Ag<sub>3</sub>LiSe<sub>2</sub> (C2/m) | PET-OMAD-S (machine-learned potential) | unit-cell volume: 479.4 Å³ | number of formula units Z: 4 | volume per atom: 19.97 Å³